DFT results

compound; symmetry; system; method; lattice thermal conductivity κL of an individual 100 nm crystallite along the a axis [W m⁻¹ K⁻¹]; single-grain lattice thermal conductivity κl (b axis, 100 nm grain) [W m⁻¹ K⁻¹]; intragranular κ_lat along the c axis (grain size 100 nm) [W m⁻¹ K⁻¹]
YCrWO6; Pna21; at 300 K; r2SCAN+U; 3.8; 4.8; 6.1
AgPdF6; #2; T = 300 K; DFT (r2SCAN); 1.8; 1.9; 2.3
orthorhombic lithium superoxide; -; T = 300 K; DFT (r2SCAN); 4.2; 5.6; 3.3
CeCdAsO; #129; T = 300 K; DFT (r2SCAN); 2.3; 2.3; 0.81
MgMnGe2O6; C2/c; at 300 K; r2SCAN+U; 4.3; 3.5; 6.4
CrAsSe3; Pnma; at 600 K; r2SCAN+rVV10; 0.64; 3.0; 0.35
HgInAsSe; #160; T = 300 K; r2SCAN+rVV10; 1.4; 1.4; 0.74
Zr3Pd4Bi2Sb2; #121; T = 600 K; DFT (r2SCAN); 2.0; 2.0; 1.8
BiScSe3; P21/m; at 300 K; r2SCAN+rVV10; 0.94; 2.1; 0.76
PbZr3O8; #121; T = 300 K; DFT (r2SCAN); 2.2; 2.2; 1.6
BaLaZnNbO6; P1; at 300 K; DFT (r2SCAN); 1.7; 1.6; 1.6
LiCaAs; #62; T = 300 K; DFT (r2SCAN); 4.2; 4.7; 3.1
BaMg2Sb2; #164; T = 300 K; r2SCAN+rVV10; 4.8; 4.8; 4.5
MgHfN2; #141; T = 600 K; DFT (r2SCAN); 3.9; 3.9; 3.3
LiBeBO3; #2; T = 600 K; DFT (r2SCAN); 8.6; 8.8; 4.2
Se2S; #5; T = 600 K; r2SCAN+rVV10; 0.42; 0.35; 1.7
InGeO3; #162; T = 300 K; DFT (r2SCAN); 9.3; 9.3; 4.9
Rb2Li14Pb3O14; #71; T = 300 K; DFT (r2SCAN); 1.9; 1.8; 1.5
SrMnIrO6; #149; T = 600 K; r2SCAN+U; 3.3; 3.3; 1.7
ZrS2; P21/m; at 600 K; DFT (r2SCAN); 2.3; 3.7; 4.0
Ba2AlRuO6; R-3m; at 600 K; DFT (r2SCAN); 2.2; 2.2; 2.8
orthorhombic distrontium germanide; #62; T = 300 K; DFT (r2SCAN); 0.98; 1.0; 1.1
tellurium(VI) oxide; #12; T = 300 K; r2SCAN+rVV10; 23; 22; 4.4
SrCa2Se3; P-3m1; at 600 K; r2SCAN+rVV10; 3.5; 3.5; 3.2